rhombohedral Co2Cu5 (space group R-3m, no. 166) by PET-OMat-S (machine-learned potential) -> lowest zone-center optical phonon frequency (negative if imaginary) 49.38 1/cm
orthorhombic CaLaSi (space group Pnma, no. 62) by r²SCAN -> Ca 3d partial density of states at the Fermi level per eV per Ca atom 0.20, La 5d partial density of states at the Fermi level per eV per La atom 0.39, La 4f partial density of states at the Fermi level per eV per La atom 0.034, Si 3p partial density of states at the Fermi level per eV per Si atom 0.10
orthorhombic ordered BeCdS0.5Te1.5 (space group Pmm2, no. 25), in the unit cell of Be2Hg2STe3 by HSE -> lowest zone-center optical phonon frequency (negative if imaginary) 30.96 1/cm
tetragonal Na2NdHoO4 (space group I-4m2, no. 119) by r²SCAN -> Ho–O nearest-neighbor distance 2.25 Å, Na–O nearest-neighbor distance 2.34 Å, Nd–O nearest-neighbor distance 2.36 Å
monoclinic Sr2CaRhO6 (space group P2_1/c, no. 14) by r²SCAN -> ΔEf -2.2 eV atom⁻¹
trigonal SrMgZnF6 (space group P-31c, no. 163) by r²SCAN -> one-dimensional r.m.s. amplitude of vibration of strontium atoms at 298 K 0.098 Å, one-dimensional r.m.s. amplitude of vibration of magnesium atoms at 298 K 0.096 Å, one-dimensional r.m.s. amplitude of vibration of zinc atoms at 298 K 0.096 Å, one-dimensional r.m.s. amplitude of vibration of fluorine atoms at 298 K 0.124 Å
rhombohedral SrZr4(AsO4)6(0001) slab (space group R-3, no. 148), Zr-terminated, with 3 O and 3 O beneath, from the bulk band edges by r²SCAN -> valence band maximum below the vacuum level 8.0 eV
InRhF6 (space group R-3) by HSE -> optical dielectric constant 2.63, refractive index 1.62, birefringence δ 0.033, sub-bandgap reflectance 0.056, high-frequency polarizability α∞ 8.80 Å³ per formula unit
non-crystalline Ga13Ge23Sb23Se41 by r²SCAN+rVV10 (remark: a learned potential made the glass; this method failed its lab check; its conductivities tend to be low) -> κAF(300 K) 0.179 W/mK, thermal diffusivity a (T = 300 K) 0.126 mm²/s
cubic CdSc3N (space group Pm-3m, no. 221) by HSE -> volume per atom 18 A^3/atom
orthorhombic Cs2GeClBr3 (space group Immm, no. 71), (001)-plane biaxial strain: -2% by HSE -> volume per atom 37 A^3/atom
trigonal CaMnSe2 (space group P-3m1, no. 164) by r²SCAN+SOC -> MCA constant 0.033 MJ/m³, magnetocrystalline anisotropy energy 0.019 meV per magnetic atom
monoclinic NbNi6Cu5 (space group P2/m, no. 10) by r²SCAN -> real part of the dielectric constant at a wavelength of 633 nm -12, Im(ε) at 633 nm 27
CdTeF6 (space group R-3) by r²SCAN -> average atomic basin volume of cadmium from Bader analysis 14.6 Å³, average atomic basin volume of tellurium from Bader analysis 13.1 Å³, average atomic basin volume of fluorine from Bader analysis 16.8 Å³
Nb2VC2, slab cut parallel to the (001) plane, ~11 Å thick, indexed on the ordered crystal's axes, outermost V replaced by Cr by MS-B86bl -> work function 3.6 eV
tetragonal TiMnRhAl (space group I-4m2, no. 119) by r²SCAN -> largest magnetic moment from the spin density integrated over an atomic sphere 3.55 μ_B
rhombohedral Pb3ZnSe3Te (space group R3m, no. 160) by r²SCAN+rVV10 -> hole effective mass mh* harmonically averaged over directions 0.252 m_e
LiFeW2O8 (space group C2/c) by HSE -> computed E_gap 3.7 eV
cubic Ta3Ag (space group Pm-3n, no. 223) by HSE12 -> lowest zone-center optical phonon frequency (negative if imaginary) -233.8 1/cm
WRu6Si (space group P-6m2) by r²SCAN -> net magnetic moment μ 0.2 μ_B/atom
La2Au4Zn3Al (space group P-4m2) by r²SCAN -> Drude plasma frequency 4.15 eV, √⟨v_F²⟩ 4.58 ×10⁵ m/s, product of resistivity and mean free path 14.0 ×10⁻¹⁶ Ω m², plasma frequency along the direction where it is lowest 3.20 eV, maximum plasma energy ħω_p 4.56 eV, ρλ product along the best axis 11.3 ×10⁻¹⁶ Ω m²
monoclinic Li2Ba2CeS5 (space group C2/m, no. 12) by r²SCAN -> electron occupation of the 5p subshell per barium atom 6.0, occupied Ba 5p band centre relative to the VBM -11.69 eV, electron occupation of the 5d subshell per cerium atom 2.2, electron occupation of the 4f subshell per cerium atom 1.0, occupied Ce 4f band centre relative to the VBM -0.69 eV, electron occupation of the 3p subshell per sulfur atom 5.1
monoclinic hafnium dioxide, La hopping between interstitial positions, q=+3 by r²SCAN (remark: In r2SCAN a form with the displaced host atom further from the guest, or the host further rearranged, lies up to 0.1 eV below the lowest compact form; this method missed its lab check) -> energy barrier to migration along [1 1 0] 2.03 eV
cubic Y6Zn23P (space group Fm-3m, no. 225) by r²SCAN -> bare conduction-electron plasma energy Ep 3.30 eV, lowest volume plasmon energy Ep 13.23 eV, localized surface plasmon resonance quality factor −ε1/ε2 at 633 nm 0.06, solar energy absorption of an opaque layer 38 %, T_lum (film thickness 10 nm) 20 %, average interband ε₂ between 800 and 2500 nm 46